- orthorhombic Y2Ru3Ga4 (space group Fmmm): DFT (r2SCAN) 4d-projected local density of states at the Fermi level per eV per yttrium atom 0.43, 4d-projected local density of states at the Fermi level per eV per ruthenium atom 0.82, 4s-projected local density of states at the Fermi level per eV per gallium atom 0.047, 4p-projected local density of states at the Fermi level per eV per gallium atom 0.31
- orthorhombic Ba3Pd2As3 (space group Cmcm): r²SCAN+rVV10 5d-projected local density of states at the Fermi level per eV per barium atom 0.13, 4d-projected local density of states at the Fermi level per eV per palladium atom 0.27, 4s-projected local density of states at the Fermi level per eV per arsenic atom 0.009, 4p-projected local density of states at the Fermi level per eV per arsenic atom 0.37
- monoclinic Sc6GeC2S3 (space group C2/m): DFT (r2SCAN) 3d-projected local density of states at the Fermi level per eV per scandium atom 0.18, 4s-projected local density of states at the Fermi level per eV per germanium atom 0.001, 4p-projected local density of states at the Fermi level per eV per germanium atom 0.24, 2p-projected local density of states at the Fermi level per eV per carbon atom 0.016, 3p-projected local density of states at the Fermi level per eV per sulfur atom 0.018
- MgCo6SbAs3 (space group P-6m2): DFT (r2SCAN) 3d-projected local density of states at the Fermi level per eV per cobalt atom 0.54, 5s-projected local density of states at the Fermi level per eV per antimony atom 0.027, 5p-projected local density of states at the Fermi level per eV per antimony atom 0.19, 4s-projected local density of states at the Fermi level per eV per arsenic atom 0.026, 4p-projected local density of states at the Fermi level per eV per arsenic atom 0.18
- tetragonal CaRh4In3 (space group P4/mmm): DFT (r2SCAN) 3d-projected local density of states at the Fermi level per eV per calcium atom 0.10, 4d-projected local density of states at the Fermi level per eV per rhodium atom 0.19, 5s-projected local density of states at the Fermi level per eV per indium atom 0.015, 5p-projected local density of states at the Fermi level per eV per indium atom 0.11
- orthorhombic V4SiTe4 (space group Pbam): r²SCAN+rVV10 3d-projected local density of states at the Fermi level per eV per vanadium atom 0.40, 3p-projected local density of states at the Fermi level per eV per silicon atom 0.005, 5s-projected local density of states at the Fermi level per eV per tellurium atom 0.001, 5p-projected local density of states at the Fermi level per eV per tellurium atom 0.27
- monoclinic Sc3Co2Si4 (space group C2/m): DFT (r2SCAN) 3d-projected local density of states at the Fermi level per eV per scandium atom 0.71, 3d-projected local density of states at the Fermi level per eV per cobalt atom 0.77, 3p-projected local density of states at the Fermi level per eV per silicon atom 0.20
- Ba3Pt2Bi4 (space group C2/m): r²SCAN+rVV10 5d-projected local density of states at the Fermi level per eV per barium atom 0.16, 5d-projected local density of states at the Fermi level per eV per platinum atom 0.17, 6s-projected local density of states at the Fermi level per eV per bismuth atom 0.013, 6p-projected local density of states at the Fermi level per eV per bismuth atom 0.28
- tetragonal Ti2MnCo (space group P4/mmm): DFT (r2SCAN) 3d-projected local density of states at the Fermi level per eV per titanium atom 0.23, 3d-projected local density of states at the Fermi level per eV per manganese atom 0.28, 3d-projected local density of states at the Fermi level per eV per cobalt atom 0.13
- rhombohedral BaRhPd2Ga4 (space group R-3m): DFT (r2SCAN) 5d-projected local density of states at the Fermi level per eV per barium atom 0.42, 4d-projected local density of states at the Fermi level per eV per rhodium atom 0.58, 4d-projected local density of states at the Fermi level per eV per palladium atom 0.27, 4s-projected local density of states at the Fermi level per eV per gallium atom 0.078, 4p-projected local density of states at the Fermi level per eV per gallium atom 0.36
- tetragonal Sc2FeGa8 (space group P4/mmm): DFT (r2SCAN) 3d-projected local density of states at the Fermi level per eV per scandium atom 0.42, 3d-projected local density of states at the Fermi level per eV per iron atom 0.79, 4s-projected local density of states at the Fermi level per eV per gallium atom 0.041, 4p-projected local density of states at the Fermi level per eV per gallium atom 0.16
- monoclinic Pb6Sb2AsI3 (space group C2/m): r²SCAN+rVV10 6s-projected local density of states at the Fermi level per eV per lead atom 0.00, 6p-projected local density of states at the Fermi level per eV per lead atom 0.009, 5s-projected local density of states at the Fermi level per eV per antimony atom 0.004, 5p-projected local density of states at the Fermi level per eV per antimony atom 0.002, 4s-projected local density of states at the Fermi level per eV per arsenic atom 0.005, 4p-projected local density of states at the Fermi level per eV per arsenic atom 0.002